Calculated properties

- MoO₄Sc (Pbcn, orthorhombic): r2SCAN+U r2SCAN+U BTE phonon MFP at 50% thermal conductivity accumulation at 300 K 24.7 nm, four-phonon contribution to the total scattering rate of heat-carrying phonons at 300 K (BTE, r2SCAN+U) 3.4 %